Calculated properties

Calculations on Ti3InN (Pm-3m) (+2.4% biaxial strain in the (111) plane) with mBEEF yield a cell volume per atom of 14.7 Å³/atom.
Calculations on amorphous TaHfGeWO<sub>x</sub> (Ta:Hf:Ge:W = 37:35:22:6) with r²SCAN+rVV10 (remark: a learned potential made the glass) yield a Cahill minimum lattice thermal conductivity at room temperature of 0.76 W/(m K), a Cahill-Pohl minimum thermal conductivity at high temperature of 0.82 W/(m K), a longitudinal sound velocity v<sub>l</sub> of 4.06 km/s and a shear wave speed of 2.19 km/s.
Calculations on AgMg<sub>2</sub>AlS<sub>4</sub> (I-42m, tetragonal) with r²SCAN+rVV10 yield a heat of formation of -1.27 eV atom⁻¹.
With HSE06 hybrid DFT, we obtain for BaSr<sub>2</sub>V<sub>2</sub>O<sub>8</sub> (R-3m, rhombohedral) a computed bandgap of 5.32 eV.
With r2SCAN meta-GGA, we obtain for Ba2Au2Sn (Immm) (remark: metallic, and in good metals electrons carry most of the heat) a B/G of 2.38, a longitudinal elastic wave velocity (v<sub>l</sub>) of 2.86 km/s, a transverse speed of sound of 1.48 km/s, a v<sub>m</sub> of 1.66 km/s, a Debye temperature (Θ<sub>D</sub>) of 158 K and a κ<sub>min</sub> of 0.33 W/(m K).
With r2SCAN meta-GGA, we obtain for Sr<sub>2</sub>Zn<sub>5</sub>Al<sub>3</sub> (P-4m2, tetragonal) a partial DOS of Sr 4d states at E<sub>F</sub> per eV and Sr atom of 0.72, a partial DOS of Zn 3d states at E<sub>F</sub> per eV and Zn atom of 0.010 and a partial DOS of Al 3p states at E<sub>F</sub> per eV and Al atom of 0.39.
Calculations on Fe<sub>2</sub>Ni(213) surface (I4/mmm, tetragonal) with r2SCAN meta-GGA yield an E<sub>vac</sub> − E<sub>F</sub> of 4.26 eV.
With r²SCAN+rVV10, we obtain for PtS<sub>2</sub>(0001) [P-3m1] grown on Si(111) [Fd-3m] a d<sub>min</sub> (film–substrate) of 2.25 angstrom.